Task: estimate the HSEsol result for Co6SnTeSe (I4mm, #107) (spins ferromagnetic).
Answer: average DOS within approximately ±0.4 eV of the Fermi level 0.197 states/eV per atom, spin polarization near the Fermi level -1.14 % and highest spin moment of any atom 1.915 μ_B

Task: estimate the GGA-PBEsol result for Zr3Ti3Ge2Si (P-62m, #189).
Answer: average DOS within approximately ±0.4 eV of the Fermi level 0.731 states/eV per atom, shear modulus (VRH average) 85.12 GPa, aggregate Young's modulus Y (VRH) 212.9 GPa, elastic stiffness constant C11 257.9 GPa, elastic stiffness constant C12 74.91 GPa and elastic stiffness constant C13 106.0 GPa

Q: What does SCAN give for a neutral B interstitial in TiCuAl6 (P4/mmm) (32-atom cell)?
A: The average DOS within approximately ±0.4 eV of the Fermi level is 0.468 states/eV per atom.

Task: estimate the r2SCAN meta-GGA result for CoCu4Al7 (Cmm2, #35) (at 4 GPa).
Answer: average DOS within approximately ±0.4 eV of the Fermi level 0.362 states/eV per atom

Q: What does HISS give for HfPd9Si2 (P4/mmm, #123)?
A: The average DOS within approximately ±0.4 eV of the Fermi level is 0.183 states/eV per atom.

Task: estimate the MS1 result for ordered TiTa0.5Nb0.5Co6 (P4/mmm, #123) (+1.6% uniaxial strain along [100]).
Answer: average DOS within approximately ±0.4 eV of the Fermi level 0.645 states/eV per atom

Q: What does r2SCAN meta-GGA give for Co5NiCu4 (P3m1)?
A: The average DOS within approximately ±0.4 eV of the Fermi level is 0.707 states/eV per atom, the spin polarization near the Fermi level is -60.44 % and the highest spin moment of any atom is 1.915 μ_B.

Task: estimate the GGA-PBEsol result for MoWMnAl (F-43m, #216).
Answer: average DOS within approximately ±0.4 eV of the Fermi level 0.888 states/eV per atom, spin polarization near the Fermi level -21.93 % and highest spin moment of any atom 1.693 μ_B

Task: estimate the r2SCAN meta-GGA result for Co21Ga2B6 (Fm-3m, #225) (at 8 GPa).
Answer: average DOS within approximately ±0.4 eV of the Fermi level 0.904 states/eV per atom, spin polarization near the Fermi level -59.60 % and highest spin moment of any atom 2.014 μ_B

Task: estimate the TM result for hafnium substituting for tungsten (next to 11 Pd and 1 W) in W3Pd13 (Amm2, #38) (1 in 6).
Answer: average DOS within approximately ±0.4 eV of the Fermi level 0.743 states/eV per atom

Task: estimate the DFT-LDA result for antimony substituting for tin (site 1 of 6) in ordered Sn0.6Ge0.4 (C2, #5) (1 in 18).
Answer: average DOS within approximately ±0.4 eV of the Fermi level 0.157 states/eV per atom

Q: What does HSE12s give for the neutral germanium self-interstitial in La6Ge2AsTe3 (P-1, #2) (36-atom cell)?
A: The average DOS within approximately ±0.4 eV of the Fermi level is 0.252 states/eV per atom.

Task: estimate the HISS result for Ti3Pb (Cmcm).
Answer: average DOS within approximately ±0.4 eV of the Fermi level 0.685 states/eV per atom

Task: estimate the r²SCAN+rVV10 result for Sc5Ge3 (P63/mcm).
Answer: average DOS within approximately ±0.4 eV of the Fermi level 0.570 states/eV per atom

Q: What does r2SCAN meta-GGA give for Nb2Co (I4/mcm)?
A: The average DOS within approximately ±0.4 eV of the Fermi level is 0.946 states/eV per atom.

Q: What does TM give for niobium substituting for scandium in SrScPt2In (I-4m2, #119) (1 in 5)?
A: The average DOS within approximately ±0.4 eV of the Fermi level is 0.692 states/eV per atom.

Task: estimate the r2SCAN meta-GGA result for Rh10SnPb (C2/m) (-1% uniaxial strain along [100]).
Answer: average DOS within approximately ±0.4 eV of the Fermi level 1.174 states/eV per atom, total energy per atom referenced to zero strain 0.897 meV atom⁻¹ and uniaxial stress (tension positive) -2.054 GPa

Task: estimate the r²SCAN+D3(BJ)-ATM result for Au2Cu3InSn6 (Cm, #8).
Answer: average DOS within approximately ±0.4 eV of the Fermi level 0.333 states/eV per atom

Q: What does GGA-PBEsol give for the neutral titanium vacancy in a sheet of ZrTi2SnSe8 (24-atom cell) (remark: doubtful: this method may have relaxed the cell to another structure than the given one)?
A: The average DOS within approximately ±0.4 eV of the Fermi level is 0.393 states/eV per atom.

Task: estimate the DFT-LDA result for Al4PtNi (P2/m, #10).
Answer: average DOS within approximately ±0.4 eV of the Fermi level 0.347 states/eV per atom

Q: What does LAK give for ordered Sr0.5Ca0.5RhO (P-4m2, #115) (1 + 1 superlattice)?
A: The average DOS within approximately ±0.4 eV of the Fermi level is 0.707 states/eV per atom.

Task: estimate the GGA-PBEsol result for Mn2Co4AlGe (P4/mmm) (1 + 1 superlattice).
Answer: average DOS within approximately ±0.4 eV of the Fermi level 0.483 states/eV per atom, spin polarization near the Fermi level 72.08 %, highest spin moment of any atom 2.804 μ_B, magnetocrystalline anisotropy energy (MAE, easy axis positive) 0.002 meV atom⁻¹, magnetocrystalline anisotropy energy per unit volume (positive values favor an easy axis) 0.024 MJ/m³ and M_orb for the most magnetic atomic species 0.015 μ_B

Task: estimate the r2SCAN meta-GGA result for lead substituting for indium in Zr3ZnIn2 (P4/mmm, #123) (1 in 18).
Answer: average DOS within approximately ±0.4 eV of the Fermi level 0.708 states/eV per atom

Q: What does BEEF-vdW give for YCuSi (Cmcm)?
A: The average DOS within approximately ±0.4 eV of the Fermi level is 0.403 states/eV per atom.